{"compound": "tetragonal Au3Cu", "space_group": "P4/mmm", "method": "r2SCAN", "N(E_F) with SOC [per eV per atom]": 0.29}
{"compound": "hexagonal Ga3Zn3Ir2Rh", "space_group": "P-62m", "method": "r2SCAN", "N(E_F) with SOC [per eV per atom]": 0.38}
{"compound": "hexagonal Nb3RhTe6", "space_group": "P6_322", "method": "r2SCAN", "N(E_F) with SOC [per eV per atom]": 0.69}
{"compound": "tetragonal GaMnPt2", "space_group": "P4/mmm", "method": "r2SCAN", "N(E_F) with SOC [per eV per atom]": 0.20}
{"compound": "monoclinic Nb2Ta4C5", "space_group": "C2/m", "method": "r2SCAN", "N(E_F) with SOC [per eV per atom]": 0.33, "binding energy per atom relative to free atoms (SOC included) [eV per atom]": 8.05}
{"compound": "monoclinic Ga3IrCa3", "space_group": "C2/m", "method": "r2SCAN", "N(E_F) with SOC [per eV per atom]": 0.63}
{"compound": "Li3PrBi2", "space_group": "P-3m1", "method": "r2SCAN", "N(E_F) with SOC [per eV per atom]": 0.08}
{"compound": "ThSi2-type plutonium disilicide", "method": "r2SCAN", "N(E_F) with SOC [per eV per atom]": 0.96}
{"compound": "tetragonal Al2Ir3Fe", "space_group": "P4/mmm", "method": "r2SCAN", "N(E_F) with SOC [per eV per atom]": 0.23, "binding energy per atom relative to free atoms (SOC included) [eV per atom]": 5.89}
{"compound": "trigonal Sn2ZrSc3C2", "space_group": "P3m1", "method": "r2SCAN", "N(E_F) with SOC [per eV per atom]": 0.38}
{"compound": "trigonal Al2Cr3TaC2", "space_group": "P3m1", "method": "r2SCAN", "N(E_F) with SOC [per eV per atom]": 0.51, "binding energy per atom relative to free atoms (SOC included) [eV per atom]": 5.25}
{"compound": "TiIr6Al5", "space_group": "Immm", "method": "r2SCAN", "N(E_F) with SOC [per eV per atom]": 0.27, "binding energy per atom relative to free atoms (SOC included) [eV per atom]": 6.08}
{"compound": "cubic TiSb (titanium monoantimonide)", "space_group": "P2_13", "method": "r2SCAN", "N(E_F) with SOC [per eV per atom]": 0.53}
{"compound": "tetragonal BiRh4La2As3", "space_group": "P-4m2", "method": "r2SCAN", "N(E_F) with SOC [per eV per atom]": 0.62}
{"compound": "orthorhombic Zn3AuAg", "space_group": "Pnma", "method": "r2SCAN", "N(E_F) with SOC [per eV per atom]": 0.25}
{"compound": "tetragonal Sn2ZnMgBa", "space_group": "I-4m2", "method": "r2SCAN", "N(E_F) with SOC [per eV per atom]": 0.17}